When an I-42d ZnGeP₂(100)/P-4m2 Ga₂AsP(001) [zincblende (100)] junction, fit 4 is calculated with r2SCAN+rVV10 with HSE06 band edges (remark: not checked against measurements), the valence-band edge of ZnGeP₂ above that of Ga₂AsP is -0.20 eV and the conduction-band edge of ZnGeP₂ above that of Ga₂AsP is -0.09 eV.